First-principles data

Within DFT (r2SCAN), the (100) surface of Ba4Cu2O7 [P21/c] (ending in Ba2O2 over Cu2O3) is found to have an E_surf of 0.45 J/m².
Within r2SCAN+rVV10, the (201) surface of Sb2Se3 [C2/m] (ending in Se over Se, Sb, Sb and Se) is found to have an E_surf of 0.31 J/m².